First-principles data

| Compound | Symmetry | Functional | Resistivity times mean free path along worst axis [×10⁻¹⁶ Ω m²] |
|---|---|---|---|
| V3S | P42/nbc, No. 133 | r2SCAN | 26.3 |
| Gd2Ni2Sn | Cmmm, No. 65 | r2SCAN | 30.3 |
| La2ScTe2S2 | I4/mmm, No. 139 | r²SCAN+rVV10 | 32.5 |
| BaIrAl2 | R3m | r2SCAN | 82.2 |
| CaRuIrC2 | I-4m2 | r2SCAN | 16.8 |
| Sr4Ag | I4/m, No. 87 | r2SCAN | 28.3 |
| Ca2Pd3P | R-3m | r2SCAN | 17.9 |
| Sr2Rh2Al | C2/c, No. 15 | r2SCAN | 28.6 |